Crystal & Space group & Method & Remark & Result \\
\hline
trigonal SnSi5 & No. 156 & GGA-PBEsol & - & conventional cell volume (Z = 1) 133.1 Å³; volume per atom 22.18 Å³ \\
orthorhombic NiMn2 & No. 62 & r²SCAN & - & cell volume V (Z = 4) 155.2 Å³; volume per atom 12.93 Å³ \\
cubic TiBi12O20 & No. 197 & MACE-MPA-0 (machine-learned potential) & - & conventional cell volume (Z = 2) 1108 Å³ \\
monoclinic sodium antimony disulfide & No. 15 & GGA-PBE & - & unit cell volume 398.2 Å³; number of formula units Z 4 \\
tetragonal FeNa4O5 & No. 79 & r2SCAN+U & - & conventional cell volume 241.0 Å³; number of formula units Z 2; volume per atom 12.05 Å³ \\
RhPd2In3 & P4/mmm & HSEsol+SOC & - & volume of the conventional unit cell (Z = 1) 99.44 Å³; volume per atom 16.57 Å³ \\
tetragonal GaInBN3 & No. 107 & r²SCAN & - & volume of the conventional unit cell 122.3 Å³; number of formula units Z 2 \\
LiBa2PtO6 & Fm-3m & r²SCAN & - & unit-cell volume (Z = 4) 534.4 Å³; volume per atom 13.36 Å³ \\
BiV4O8(AsO4)3 & P-4 & r2SCAN+rVV10 & - & unit cell volume (28 atoms) 328.2 Å³ \\
hexagonal GaInO3 & - & r²SCAN & - & unit-cell volume (Z = 2) 115.0 Å³; volume per atom 11.50 Å³ \\
hexagonal Zn2MgO3 & No. 186 & GGA-PBEsol & - & conventional cell volume 142.1 Å³; number of atoms in the cell 12; volume per atom 11.84 Å³ \\
monoclinic SnBr3 & No. 12 & HSE06+D3 & - & conventional cell volume 701.1 Å³; number of atoms in the cell 16; volume per atom 43.82 Å³ \\
C2H6Cd & P21/c & optPBE-vdW & - & cell volume V 400.8 Å³; number of atoms in the cell 36 \\
monoclinic Al8TiTa & No. 10 & EAM (force field) & doubtful: it relaxed to a cell whose proportions differ from the given one's by over 8% & unit cell volume (10 atoms) 169.2 Å³ \\
tetragonal InNiCo2 & No. 139 & GGA-PBEsol & - & conventional cell volume 100.2 Å³; number of formula units Z 2 \\
pyrite-type CdSe2 & - & rSCAN & - & conventional cell volume 298.7 Å³; number of atoms in the cell 12 \\
Hf3Nb3C4 & P3m1 & MACE-MPA-0 (machine-learned potential) & - & unit cell volume 142.2 Å³; number of atoms in the cell 10; volume per atom 14.22 Å³ \\
tetragonal Ga2Pd9Hf & No. 123 & PET-MAD-S 1.6 (machine-learned potential) & - & conventional cell volume 181.0 Å³; number of atoms in the cell 12 \\
rock-salt BaS & Fm-3m & PET-OMat-S+D3(BJ) (machine-learned potential) & - & cell volume 260.8 Å³; number of atoms in the cell 8 \\
Tl2TeBr6 & P4/mnc & HSE & - & unit cell volume (18 atoms) 641.7 Å³; volume per atom 35.65 Å³ \\
tetragonal AuNaS2 & No. 127 & r²SCAN & - & cell volume V (Z = 2) 173.2 Å³ \\
orthorhombic PdGeS & No. 29 & GGA-PBEsol & - & volume of the conventional unit cell (12 atoms) 201.3 Å³ \\
double perovskite Ba2ScNbO6 & Fm-3m & r2SCAN+rVV10 & - & conventional cell volume (Z = 4) 554.4 Å³ \\
cubic CdZn3S4 & No. 215 & Stillinger-Weber (force field) & - & unit cell volume 168.6 Å³; number of atoms in the cell 8 \\